Computed values

CrMo2Fe6Si3 in Immm by GGA-PBEsol → average distance d_avg from Mo to the 8 nearest atoms 2.464 Å